- La4IrPt (C2/m): r2SCAN mean La Bader volume 29.3 Å³, mean Ir Bader volume 37.1 Å³, mean Pt Bader volume 37.7 Å³
- CsAuSnSe3 (C2/m): r2SCAN+rVV10 mean Cs Bader volume 40.6 Å³, mean Au Bader volume 29.3 Å³, mean Sn Bader volume 20.5 Å³, mean Se Bader volume 36.1 Å³
- Pt3Ga2Bi (Cmcm): r2SCAN mean Pt Bader volume 21.6 Å³, mean Ga Bader volume 13.1 Å³, mean Bi Bader volume 21.5 Å³
- silver tetrachlorogallate (AgGaCl4) (I-4): r2SCAN+rVV10 mean Ag Bader volume 23.6 Å³, mean Ga Bader volume 10.8 Å³, mean Cl Bader volume 31.5 Å³
- Ca5PoSe4 (I4/m): r2SCAN+rVV10 mean Ca Bader volume 14.1 Å³, mean Po Bader volume 47.3 Å³, mean Se Bader volume 39.2 Å³
- Ti3CoBe8 (R3m): r2SCAN mean Ti Bader volume 10.7 Å³, mean Co Bader volume 16.4 Å³, mean Be Bader volume 8.3 Å³
- Ca6Pd5Sn (Immm): r2SCAN mean Ca Bader volume 13.8 Å³, mean Pd Bader volume 30.6 Å³, mean Sn Bader volume 35.2 Å³
- Rb3K2TlCl6 (C2/m): r2SCAN+rVV10 mean Rb Bader volume 28.4 Å³, mean K Bader volume 21.8 Å³, mean Tl Bader volume 32.9 Å³, mean Cl Bader volume 38.4 Å³
- C16H20N2O6 (P-1): r2SCAN+rVV10 mean C Bader volume 9.3 Å³, mean H Bader volume 5.7 Å³, mean O Bader volume 16.8 Å³, mean N Bader volume 9.7 Å³
- La2CuPuS5 (Cmc21): r2SCAN mean La Bader volume 20.7 Å³, mean Cu Bader volume 12.9 Å³, mean Pu Bader volume 20.0 Å³, mean S Bader volume 25.7 Å³
- Ba4GaBi4 (P42/nmc): r2SCAN+rVV10 mean Ba Bader volume 31.6 Å³, mean Ga Bader volume 20.2 Å³, mean Bi Bader volume 55.9 Å³
- ScNi4B (P6/mmm): r2SCAN mean Sc Bader volume 10.6 Å³, mean Ni Bader volume 12.6 Å³, mean B Bader volume 7.5 Å³